Crystal & Space group & System & Method & Remark & Result \\
\hline
rock-salt PbSe & Fm-3m & La on Pb's site, in the growth that favours it most & r2SCAN+rVV10 with HSE06 band edges & further charges may be stable & formation energy E$_{f}$ of the defect with charge +1 for a Fermi level at the top of the valence band -0.50 eV; formation energy E$_{f}$ of the defect with charge 0 for a Fermi level at the top of the valence band 0.22 eV \\
monoclinic palladium tin sulfide (PdSnS$_{3}$) & C2/m, monoclinic & 119Sn Mössbauer spectroscopy & r2SCAN+rVV10 & - & Sn isomer shift relative to CaSnO$_{3}$ or SnO$_{2}$ 1.44 mm/s; quadrupole splitting ΔE$_{Q}$ of Sn 0.10 mm/s; V$_{zz}$(Sn) -1.08 ×10²¹ V/m²; Sn quadrupolar asymmetry parameter η$_{Q}$ 0.95 \\
triclinic LiFeAsO$_{5}$H & P$\bar{1}$, triclinic & - & r2SCAN+U & - & elastic modulus c$_{44}$ 62.6 GPa; elastic modulus c$_{55}$ 50.5 GPa; elastic modulus c$_{66}$ 40.2 GPa; elastic modulus c$_{14}$ 0.5 GPa; elastic modulus c$_{15}$ 4.5 GPa; elastic modulus c$_{16}$ -13.0 GPa \\
orthorhombic Rb$_{2}$CdPb intermetallic & Cmcm, orthorhombic & - & DFT (r2SCAN) & - & modulus of elasticity in shear 6.4 GPa; Young's modulus E 16.4 GPa; Poisson's ratio ν 0.28; mass density 4.73 g/cm³; modulus of hydrostatic compression 12.5 GPa; A$_{U}$ 1.5 \\